{"compound": "Na2Ni(AsO4)(CO3)", "space_group": "P21/m", "method": "r²SCAN+U", "effective electron mass in the b direction [m_e]": 2.5, "electron effective mass along a direction 8° from [101] [m_e]": 9.8, "effective electron mass at 21° to the a direction [m_e]": 13}
{"compound": "ScOBr", "space_group": "Pmmn", "system": "2D sheet, 1 layer", "method": "r²SCAN+D3(BJ)", "average electron effective mass [m_e]": 1.11}
{"compound": "Ba8AgAu2N", "space_group": "Cmmm", "method": "r2SCAN", "Vzz at the Ag nucleus [×10²¹ V/m²]": 2.99, "ηQ(Ag)": 0.39, "Vzz at the N nucleus [×10²¹ V/m²]": 0.60, "ηQ(N)": 0.78, "unsigned quadrupole coupling constant (QCC) of N [MHz]": 0.298, "frequency of the uppermost N NQR line [MHz]": 0.281}
{"compound": "YAlF6", "space_group": "Fm-3m", "system": "F vacancy, in the growth that favours it most", "method": "r²SCAN with HSE06 band edges", "ΔHf (EF = E_VBM + Eg/2) [eV]": -0.37}
{"compound": "NaBeN", "space_group": "P6_3/mmc", "method": "r2SCAN", "mass density [g/cm3]": 2.57, "energy above the convex hull of competing phases [meV/atom]": 74, "cohesive energy per atom [eV/atom]": 3.89}
{"compound": "YSc2InN", "space_group": "P4/mmm", "method": "HSE06", "density of states within about 0.2 eV of the Fermi energy [states/eV per atom]": 0.402, "Voigt–Reuss–Hill shear modulus [GPa]": 82.18, "Young's modulus (Voigt–Reuss–Hill average) [GPa]": 195.7, "elastic stiffness coefficient c11 [GPa]": 204.5, "elastic stiffness coefficient c12 [GPa]": 68.65, "elastic stiffness coefficient c13 [GPa]": 45.11}
{"compound": "hexagonal La2O3", "space_group": "P-3m1", "system": "Ge on La's site next to Hf on La's site", "method": "HSE06", "remark": "shallow levels aren't counted", "highest stable charge state [e]": 2}
{"compound": "EuSb2F12", "space_group": "C2", "method": "r²SCAN+rVV10", "Eu 5d electron count per atom (filled states)": 0.6, "normalized first moment of the occupied Eu 5d projected density of states about EF [eV]": -8.09, "normalized first moment of the occupied Eu 4f projected density of states about EF [eV]": -0.12, "Sb 5s electron count per atom (filled states)": 0.7, "normalized first moment of the occupied Sb 5s projected density of states about EF [eV]": -12.41}